Simulation summary

crystal; space group; functional; unit-cell volume [Å³]; number of formula units Z
AlGaIn₂Sb₄; Pm; PET-OMat-S (machine-learned potential); 265.3; 1